{"compound": "tetragonal SrAl₄", "space_group": "I4/mmm", "method": "r2SCAN meta-GGA", "upper limit of the phonon spectrum [cm^-1]": 377, "average phonon frequency [cm^-1]": 206, "Debye temperature Θ_D based on the mean phonon frequency ⟨ω⟩ [K]": 395, "width of the largest phonon bandgap [cm^-1]": 45, "phonon zero-point energy E_ZP [meV atom⁻¹]": 38.3, "specific heat at constant volume at 298 K [J/g·K]": 0.580}
{"compound": "rhombohedral ScAlCr₂O₆", "space_group": "R3", "method": "r2SCAN+U", "upper limit of the phonon spectrum [cm^-1]": 731, "highest Γ-point LO phonon wavenumber [cm^-1]": 730, "average phonon frequency [cm^-1]": 426, "Debye temperature Θ_D based on the mean phonon frequency ⟨ω⟩ [K]": 817, "width of the largest phonon bandgap [cm^-1]": 0, "phonon zero-point energy E_ZP [meV atom⁻¹]": 79.2}